When ZrCo3B2 [P6/mmm] is calculated with PET-OMat-S (machine-learned potential), the cell volume V is 61.90 Å³ and the number of formula units Z is 1.
When O4Y2 [C2/m] is calculated with DFT-r2SCAN, the unit cell volume is 154.4 Å³ and the number of atoms in the cell is 12.
We ran r2SCAN+rVV10 on Ta2Mn intermetallic [I4/mcm] and found that its unit cell volume (12 atoms) is 191.9 Å³.
We ran DFT-PBEsol on NbAu intermetallic [P4/mmm] and found that its cell volume is 33.98 Å³ and its number of atoms in the cell is 2.
We ran DFT-r2SCAN on MnFeCoSi [F-43m] and found that its cell volume (Z = 4) is 172.2 Å³.
We ran DFT-r2SCAN on barium digermanide (BaGe2) [P-3m1] and found that its unit cell volume is 83.82 Å³ and its number of formula units Z is 1.
When titanium digermanide (TiGe2) [I4/mmm] is calculated with r2SCAN+SOC, the volume of the unit cell is 96.37 Å³ and the number of atoms in the cell is 6.
We ran DFT-PBEsol on Cu2MgS3SeSn [Cc] and found that its cell volume (32 atoms) is 635.5 Å³.
We ran HSE06+D3 on rock-salt sodium fluoride and found that its cell volume V (8 atoms) is 94.00 Å³.
We ran DFT-r2SCAN on copper cobalt gallium sulfide (CuCoGa4S8) [C2] and found that its volume of the conventional unit cell (28 atoms) is 569.0 Å³.
We ran DFT-r2SCAN on SrRuZnP [P4/nmm] and found that its conventional cell volume is 176.6 Å³ and its number of formula units Z is 2.
When CHfN2Ti2 [P3m1] is calculated with DFT-PBE, the cell volume is 126.7 Å³ and the number of formula units Z is 2.